tetragonal CuGa3P2Se2 in P-4m2, no. 115 / r2SCAN+rVV10 / bulk elastic modulus: 81 GPa
BaBOF3 in P21/c / hybrid DFT (HSE06) / theoretical direct gap Eg^dir: 9.30 eV
monoclinic SrAsP2 in C2/m, no. 12 / DFT (r2SCAN) / dNN(P–P): 2.23 Å / shortest As–P distance: 2.33 Å / shortest Sr–P distance: 3.06 Å
tetragonal Al2PAs in I-42d, no. 122 / TASK (remark: doubtful) / electron effective mass: 0.31 m_0
rhombohedral ZnTiF6 in R-3, no. 148 / DFT (PBEsol) / lowest ω_opt(Γ) (< 0 if imaginary): 63.26 cm-1 / relative permittivity εr (electronic contribution, averaged over directions): 2.608 / static refractive index n(0) averaged over directions: 1.615 / birefringence n∥ − n⊥ relative to the optic axis: 0.008
orthorhombic Y2Ru3Ge5 in Ibam, no. 72, holes / r2SCAN + spin-orbit coupling (remark: The undoped crystal's own electrons and holes change the coefficient by 10 μV/K or more up to 10²⁰ per cm³ at 300 K, up to 10²¹ at 600 K and up to 10²¹ at 900 K, and the second set's often at heavier doping and lower temperature too. Those values hang on the overlap, and on giving electrons and holes the same relaxation time. HSE06 gives these bands no gap) / 300 K Seebeck coefficient when doped to 1e+18 carriers per cubic centimeter: 7 uV/K / 300 K Seebeck coefficient when doped to 1e+19 carriers per cubic centimeter: 8 uV/K / 300 K Seebeck coefficient when doped to 1e+20 carriers per cubic centimeter: 20 uV/K / 300 K Seebeck coefficient when doped to 1e+21 carriers per cubic centimeter: 25 uV/K
cubic NbCoNiAl in F-43m, no. 216, at 6 gigapascals / DFT (PBEsol) (remark: without LO-TO splitting) / maximum zone-center phonon frequency (no LO-TO splitting): 328 cm-1
NiAs-type MgTe in P63/mmc, +1.5% biaxial strain in the (11-20) plane / HISS+SOC / theoretical band gap: 1.54 eV [observed: unstrained MgTe (phase not stated): band gap 3.49 eV]
chalcopyrite-type CuPN2 / DFT (r2SCAN) / bulk elastic modulus: 222 GPa
monoclinic Ca2CrN2 in C2/m, no. 12 / MACE-MPA-0 (machine-learned potential) / lowest ω_opt(Γ) (< 0 if imaginary): 122.2 cm-1
orthorhombic TlNbSe3 in Cmc2_1, no. 36, (001) surface / r2SCAN+rVV10 / surface energy: 0.28 J/m^2
monoclinic Cu3Se2F2 in P2_1/c, no. 14 / DFT (r2SCAN) / single-crystal elastic constant C46: -7.6 GPa
tetragonal MnGaAlSe4 in I-4, no. 82 / r2SCAN+rVV10 / vibrational contribution to the free energy at 50 K: 32 meV per atom / vibrational contribution to the free energy at 100 K: 28 meV per atom / vibrational contribution to the free energy at 200 K: 8 meV per atom / vibrational contribution to the free energy at 298 K: -23 meV per atom / vibrational contribution to the free energy at 600 K: -159 meV per atom / vibrational contribution to the free energy at 1000 K: -398 meV per atom
BaSiB2Se6 in P1 / DFT (r2SCAN) / mean atomic volume: 22.8 A^3/atom
antifluorite Rb2S in Fm-3m, (111) surface, ending in Rb over S / r2SCAN+rVV10 / surface energy: 0.23 J/m^2
monoclinic Hf4CoNiP2 in Pm, no. 6 / DFT (r2SCAN) / magnitude of CQ(Ni): 10.8 MHz / highest pure quadrupole resonance frequency of nickel: 5.93 MHz
trigonal YMg2P2 in P-3m1, no. 164 / DFT (r2SCAN) / average Bader charge of Y: 1.71 e / average Bader charge of Mg: 1.61 e / average Bader charge of P: -2.46 e
tetragonal K3MoO5 in I4/m, no. 87 / hybrid DFT (HSE06) / theoretical direct gap Eg^dir: 3.31 eV
Ti3Ir2NiZnAl2 in Amm2 / MACE-MPA-0 (machine-learned potential) / lowest ω_opt(Γ) (< 0 if imaginary): 65.83 cm-1
monoclinic Hf2ZrS6 in C2/m, no. 12 / r2SCAN+rVV10 / valence-band density-of-states effective mass: 3.1 m_0 / effective density of states in the valence band at 300 K: 1.3e+20 cm^-3 / energy offset between the first and second valence bands: 0.00 eV
rhombohedral Sc3Cu2Al7 in R-3m, no. 166 / DFT (r2SCAN) / imaginary part of the dielectric constant due to interband transitions at 0.5 eV: 40 / imaginary part of the dielectric constant due to interband transitions at 0.75 eV: 27 / imaginary part of the dielectric constant due to interband transitions at 1 eV: 27 / imaginary part of the dielectric constant due to interband transitions at 1.25 eV: 32 / imaginary part of the dielectric constant due to interband transitions at 1.5 eV: 34 / imaginary part of the dielectric constant due to interband transitions at 2 eV: 28
monoclinic La2AlGe6 in C2/m, no. 12 / DFT (r2SCAN) / La 5d PDOS per atom integrated over occupied states: 2.2 / mean energy of the filled lanthanum 5d states measured from the Fermi level: -2.86 eV / La 4f PDOS per atom integrated over occupied states: 0.2 / mean energy of the filled lanthanum 4f states measured from the Fermi level: -1.79 eV / Al 3p PDOS per atom integrated over occupied states: 1.9 / mean energy of the filled aluminum 3p states measured from the Fermi level: -4.77 eV
hexagonal Y3NiGa2Al3 in P-62m, no. 189 / DFT (r2SCAN) / magnitude of CQ(Al): 5.16 MHz / highest pure quadrupole resonance frequency of aluminum: 1.53 MHz
In2ZrCl5F in I4mm / r2SCAN+rVV10 shifted to the HSE06 gap / ordinary refractive index at 589 nm: 2.11 / index of refraction for c-polarized light (589 nm): 2.10